When Ca2Pb4Se3S3 (space group P2/m) is calculated with DFT-LDA, the unit-cell volume is 302.2 Å³ and the number of atoms in the cell is 12.
We ran DFT (PBEsol) on Cs2TlCrF6 (space group Fm-3m) and found that its cell volume (40 atoms) is 754.1 Å³.
When AuGaSe2 (space group I-42d) is calculated with DFT (PBEsol), the conventional cell volume (16 atoms) is 386.5 Å³.
When Tm2Co12P7 (space group P-6) is calculated with r2SCAN meta-GGA, the cell volume V (Z = 1) is 244.2 Å³.